First-principles data

Crystal, Symmetry, Method, Result
NaCrSe₂, "R3̄m, no. 166", r²SCAN, "volume of the unit cell (hexagonal axes, Z = 3) 248.8 Å³; volume per atom 20.73 Å³"
TaRhNiLi, "I4̄m2, no. 119", GGA-PBEsol, volume of the unit cell (Z = 2) 105.4 Å³
MoNi3, Pmmn, GGA-PBEsol, volume of the unit cell (Z = 2) 91.39 Å³
WCl₅, "C2/m, no. 12", r²SCAN, volume of the unit cell (Z = 4) 664.3 Å³; volume per atom 27.68 Å³
RbLuTe2, R-3m, GGA-PBEsol, "volume of the unit cell (hexagonal axes, 12 atoms) 418.6 Å³"
Nb₂VO₇, "P2₁/c, no. 14", r²SCAN+U+rVV10, volume of the unit cell 449.6 Å³; number of atoms in the cell 40
BaCaPdCd, R3m, GGA-PBEsol, "volume of the unit cell (hexagonal axes, Z = 3) 367.9 Å³"
ScAuZnIn, "F4̄3m, no. 216", r²SCAN, volume of the unit cell 296.3 Å³; number of atoms in the cell 16
TaWZr₂S₈, "P3m1, no. 156", HSE06+D3(BJ), volume of the unit cell (Z = 1) 231.1 Å³
rock-salt ZrN, "Fm3̄m, no. 225", GGA-PBE, volume of the unit cell 96.83 Å³; number of formula units Z 4; volume per atom 12.10 Å³
ReIr5, Cmmm, r²SCAN, volume of the unit cell (12 atoms) 171.1 Å³
ZnRh₂SnO₆, "C2/m, no. 12", r²SCAN+rVV10, volume of the unit cell 956.0 Å³; number of atoms in the cell 80
CoNiV2Sb4, P-3m1, r²SCAN, volume of the unit cell 145.5 Å³; number of atoms in the cell 8
ordered TaGe₀.₅Si₁.₅, "Cm, no. 8", MACE-MPA-0 (machine-learned potential), volume of the unit cell (12 atoms) 180.3 Å³
HfZr₅N₆, "P4/mmm, no. 123", HSE, volume of the unit cell (12 atoms) 141.9 Å³; volume per atom 11.82 Å³
Cs₂In₃I₂Br₃, "C2/m, no. 12", LDA, volume of the unit cell 772.7 Å³; number of atoms in the cell 20
GeS, Cmcm, rVV10, volume of the unit cell (8 atoms) 198.3 Å³
ZnHfSb2, R3m, PET-OMAD-S (machine-learned potential), "volume of the unit cell (hexagonal axes, 12 atoms) 367.0 Å³"
V₂Ru₄ZnSi, "P4/nmm, no. 129", r²SCAN, volume of the unit cell (16 atoms) 208.9 Å³
MnAsO₄, "P2₁/c, no. 14", r²SCAN, volume of the unit cell (24 atoms) 287.8 Å³
Ba₆Mg₆AsP₅H₆, "P31m, no. 157", PET-MAD-S 1.6 (machine-learned potential), volume of the unit cell (Z = 1) 519.2 Å³; volume per atom 21.63 Å³
YbRhIn, "Pnma, no. 62", r²SCAN, volume of the unit cell (12 atoms) 252.0 Å³
MoCl₃, "Pm3̄m, no. 221", LDA, volume of the unit cell (Z = 1) 102.7 Å³
YAlO₃, "R3̄c, no. 167", TPSS, "volume of the unit cell (hexagonal axes, 30 atoms) 305.7 Å³; volume per atom 10.19 Å³"